{"formula": "SrAgP2O7", "sg": "#14", "xc": "r2SCAN meta-GGA", "unit cell volume [Å³]": 587.0, "number of atoms in the cell": 44}
{"formula": "InSnF5", "sg": "Immm", "xc": "r2SCAN meta-GGA", "unit cell volume (14 atoms) [Å³]": 250.9}
{"formula": "AlSi2P5", "sg": "Cc", "xc": "r2SCAN meta-GGA", "unit-cell volume (Z = 4) [Å³]": 542.1}
{"formula": "Hf2Ni2SiGe3", "sg": "Amm2", "xc": "DFT (PBEsol)", "cell volume [Å³]": 242.6, "number of formula units Z": 2, "volume per atom [Å³]": 15.16}